Simulation summary

Q: What does Stillinger-Weber (force field) give for rhombohedral CdSe<sub>7</sub>Zn<sub>6</sub> (No. 160)?
A: The unit cell volume (hexagonal axes, Z = 3) is 984.2 Å³.

Task: estimate the PBE result for simple cubic Ge (Pm-3m).
Answer: unit cell volume (1 atom) 19.89 Å³